Task: estimate the r²SCAN result for CaPd2Al [P63/mmc].
Answer: elastic tensor component C11 138 GPa, elastic tensor component C12 65.2 GPa, elastic tensor component C13 38.0 GPa, elastic tensor component C33 71.1 GPa and elastic tensor component C44 30.8 GPa

Task: estimate the r2SCAN+rVV10 result for Bi4SnS7 [Cm].
Answer: elastic tensor component C11 61.9 GPa, elastic tensor component C12 32.1 GPa, elastic tensor component C13 27.4 GPa, elastic tensor component C22 107 GPa, elastic tensor component C23 28.3 GPa and elastic tensor component C33 80.7 GPa

Task: estimate the r²SCAN result for monoclinic Ba2Zr3O8 [C2/m, No. 12].
Answer: elastic tensor component C11 141 GPa, elastic tensor component C12 57.8 GPa, elastic tensor component C13 78.8 GPa, elastic tensor component C22 206 GPa, elastic tensor component C23 99.2 GPa and elastic tensor component C33 186 GPa

Q: What does r²SCAN give for K9Sm3Si12O32F2 [P-1]?
A: The elastic tensor component C45 is 1.5 GPa, the elastic tensor component C46 is -2.8 GPa and the elastic tensor component C56 is 1.7 GPa.

Task: estimate the r²SCAN result for tetragonal Ca2YIn3 [P4/mmm, No. 123].
Answer: elastic tensor component C11 56.6 GPa, elastic tensor component C12 42.0 GPa, elastic tensor component C13 35.7 GPa, elastic tensor component C33 59.5 GPa, elastic tensor component C44 42.7 GPa and elastic tensor component C66 45.4 GPa

Task: estimate the r2SCAN+rVV10 result for orthorhombic Ca5Sn2Te2 [Cmce, No. 64].
Answer: elastic tensor component C44 30.2 GPa, elastic tensor component C55 28.9 GPa and elastic tensor component C66 21.1 GPa

Q: What does r²SCAN give for tetragonal V2Fe5 [I4/mmm, No. 139]?
A: The elastic tensor component C11 is 241 GPa, the elastic tensor component C12 is 90.4 GPa, the elastic tensor component C13 is 120 GPa, the elastic tensor component C33 is 274 GPa, the elastic tensor component C44 is 86.4 GPa and the elastic tensor component C66 is 101 GPa.

Task: estimate the r²SCAN result for LiGaMo2O8 [P-1].
Answer: elastic tensor component C24 -6.5 GPa, elastic tensor component C25 2.7 GPa, elastic tensor component C26 -14.9 GPa, elastic tensor component C34 6.2 GPa, elastic tensor component C35 16.6 GPa and elastic tensor component C36 -15.7 GPa